{"compound": "vanadium", "space_group": "Im-3m", "system": "(001) plane strained biaxially by -0.5%", "method": "DFT (r2SCAN)", "remark": "doubtful", "room-temperature resistivity [uOhm cm]": 29.4, "experimental value": "unstrained V (Im-3m): resistivity = 20 μΩ cm (293 K)"}
{"compound": "rock-salt zirconium nitride", "method": "DFT (r2SCAN)", "room-temperature resistivity [uOhm cm]": 14.7, "experimental value": "resistivity = 21.1 μΩ cm (cubic)"}
{"compound": "body-centered cubic sodium", "system": "at a pressure of 4 GPa", "method": "DFT (r2SCAN)", "room-temperature resistivity [uOhm cm]": 2.0, "experimental value": "Na (Im-3m) at ambient pressure: resistivity = 4.2 μΩ cm (273 K, printed as conductivity)"}
{"compound": "TiCu2Al intermetallic", "space_group": "P4mm", "method": "DFT-PBEsol", "room-temperature resistivity [uOhm cm]": 23.6}